Calculated properties

CsCo2S2 (space group I4/mmm) by DFT-r2SCAN -> unsigned quadrupole coupling constant (QCC) of Co 9.13 MHz, frequency of the uppermost Co NQR line 1.96 MHz, zz component of the S electric-field-gradient tensor in its principal axis system -1.59 ×10²¹ V/m², S-site field-gradient asymmetry parameter 0.00, unsigned quadrupole coupling constant (QCC) of S 2.68 MHz, frequency of the uppermost S NQR line 1.34 MHz
RbLiNp2S4 (space group Cmcm) by DFT-r2SCAN -> unsigned quadrupole coupling constant (QCC) of Li 0.067 MHz, frequency of the uppermost Li NQR line 0.033 MHz
Ca2AuSb (space group P4/mmm) by r2SCAN+rVV10 -> unsigned quadrupole coupling constant (QCC) of Sb 87.8 MHz, frequency of the uppermost Sb NQR line 26.3 MHz
PdCu3Ga3 (space group P63/m) by DFT-r2SCAN -> unsigned quadrupole coupling constant (QCC) of Cu 5.84 MHz, frequency of the uppermost Cu NQR line 2.94 MHz, zz component of the Ga electric-field-gradient tensor in its principal axis system 2.79 ×10²¹ V/m², Ga-site field-gradient asymmetry parameter 0.49, unsigned quadrupole coupling constant (QCC) of Ga 11.5 MHz, frequency of the uppermost Ga NQR line 5.99 MHz